First-principles data

VO (P6₃/mmc, #194), temperature: 300 by r2SCAN+U (remark: without scattering by spins) => largest eigenvalue of κ_lat (r2SCAN+U, phonon BTE, T = 300 K) 60.98 W/(m K), κl,avg (300 K, isotopically pure, BTE, r²SCAN+U) 57.72 W/(m K), κL along a at 300 K (BTE, r2SCAN+U) 56.04 W/(m K), lattice thermal conductivity along the b axis at 300 K (BTE, r2SCAN+U) 56.04 W/(m K), κL along c at 300 K (r2SCAN+U, phonon BTE) 60.98 W/(m K)
CaV2O5 (Pmmn), temperature: 300 by r2SCAN+U (remark: without scattering by spins) => largest eigenvalue of κ_lat (r2SCAN+U, phonon BTE, T = 300 K) 8.23 W/(m K), κl,avg (300 K, isotopically pure, BTE, r²SCAN+U) 6.39 W/(m K), κL along a at 300 K (BTE, r2SCAN+U) 6.56 W/(m K), lattice thermal conductivity along the b axis at 300 K (BTE, r2SCAN+U) 8.23 W/(m K), κL along c at 300 K (r2SCAN+U, phonon BTE) 4.29 W/(m K)